First-principles data

Crystal; Space group; Theory; Result
MgSnO3; R32; PBE; volume of the unit cell (hexagonal axes, 30 atoms) 350.0 Å³
LaYLu2O6; R32; SevenNet-0 (machine-learned potential); "volume of the unit cell (hexagonal axes) 434.8 Å³; number of atoms in the cell 30; volume per atom 14.49 Å³"
CuPt-ordered Ga2SbAs; -; SCAN; "volume of the unit cell (hexagonal axes) 308.7 Å³; number of formula units Z 3"
Mo3InTe3; P63/m; PET-OMAD-S (machine-learned potential); "volume of the unit cell 345.6 Å³; number of atoms in the cell 14"
LiAlBr4; I-4; r2SCAN+rVV10; "volume of the unit cell 356.4 Å³; number of atoms in the cell 12"
BaCuAs; P63/mmc; PBE; volume of the unit cell (Z = 2) 153.1 Å³
Mn3Rh4Sb3; P-3m1; r2SCAN+rVV10; volume of the unit cell (Z = 1) 173.2 Å³
MgHg4Se2Te3; R3m; LDA; "volume of the unit cell (hexagonal axes) 940.9 Å³; number of formula units Z 3"
BaSiN2; I-42d; PBEsol; volume of the unit cell (Z = 4) 227.8 Å³
Na2Cd2GeSn; P-6m2; r2SCAN+SOC; "volume of the unit cell 141.6 Å³; number of atoms in the cell 6"
LiNaNb2O6; Pmm2; r2SCAN; volume of the unit cell (10 atoms) 125.4 Å³
HfSn2TiO8; C2/m; PBEsol; "volume of the unit cell 283.0 Å³; number of formula units Z 2; volume per atom 11.79 Å³"
Pm2O3; R-3c; r2SCAN; "volume of the unit cell (hexagonal axes) 485.4 Å³; number of atoms in the cell 30"
PbTi2SnO6; Amm2; PBEsol; volume of the unit cell (Z = 2) 261.5 Å³
Ba3SrPt2; P-3m1; r2SCAN; "volume of the unit cell 532.7 Å³; number of formula units Z 2"
Ca2TiTaO6; P4/mmm; PBEsol; "volume of the unit cell 121.1 Å³; number of atoms in the cell 10; volume per atom 12.11 Å³"
In2Ge3N4; P-3m1; r2SCAN; "volume of the unit cell 137.6 Å³; number of formula units Z 1"
Sb2Te3; Pnma; PBE+D3(BJ); "volume of the unit cell (Z = 4) 633.0 Å³; volume per atom 31.65 Å³"
CdZrBr6; P-31c; r2SCAN+rVV10; volume of the unit cell (Z = 2) 495.4 Å³
Co2IrPd2Si5; P4mm; PBEsol; "volume of the unit cell 123.1 Å³; number of atoms in the cell 10; volume per atom 12.31 Å³"
In5Ga3Al2As10; Pm; PBE; "volume of the unit cell 531.8 Å³; number of formula units Z 1"
Pr4Th6H6Se15; P63/m; r2SCAN; "volume of the unit cell 1379 Å³; number of formula units Z 2"
Cs4La7Th5Ge10Se14; P1; r2SCAN; volume of the unit cell (Z = 1) 1296 Å³
CuPt; P4/nmm; r2SCAN; volume of the unit cell (4 atoms) 53.76 Å³